Simulation summary

With r²SCAN+rVV10 with HSE06 band edges, we obtain for a cubic AlAs(110)/tetragonal InGaAs₂(112) [zincblende (110)] stack (remark: not checked against measurements) a barrier height for holes going from the film to the substrate of -0.80 eV and a barrier height for electrons going from the substrate to the film of 0.62 eV. With r²SCAN+rVV10 with HSE06 band edges, we obtain for a tetragonal MgF₂(100)/orthorhombic TlF₃(010) stack a barrier height for holes going from the film to the substrate of -0.27 eV and a barrier height for electrons going from the substrate to the film of 6.12 eV.